First-principles data

Compound	Space group	Case	Theory	Calculated band gap [eV]
N$_{3}$W$_{2}$Zr$_{2}$	C2/m, #12	[100] axis strained by +1.6%, remaining dimensions unchanged	HSE06	0.00
N$_{3}$STi$_{4}$	P6$_{3}$/mmc, #194	NSP calculation	r2SCAN	0.00